Simulation summary

formula & symmetry & method & computed bandgap [eV] \\
\hline
La24Cu7MnO48 & C2/m & r2SCAN+U & 1.13 \\
KMn2O(HPO4)(PO4) & P21/m & DFT-HSE06 & 2.36 \\
C16H20Mo6N6NiO22 & P-1 & DFT-HSE06 & 3.38 \\
Na2NiVS4 & P-1 & DFT-HSE06 & 1.85 \\
CuAgZn2 & P4/mmm & DFT-r2SCAN & 0.00 \\
ScOI & C2/m & r2SCANh & 3.01 \\
Cu2Mn3O8 & C2/m & DFT-HSE06 & 2.53 \\
Ag2PtCl2F4 & C2/m & DFT-HSE06 & 2.51 \\
LiCrV(P2O7)2 & P1 & r2SCAN+U & 1.16 \\
LiAgUCl6 & P-31c & DFT-HSE06 & 3.07 \\
SrCaCdAsSb & Cmc21 & DFT-PBEsol & 0.56 \\
NaInPbO4 & I-4 & SCAN0 & 3.38 \\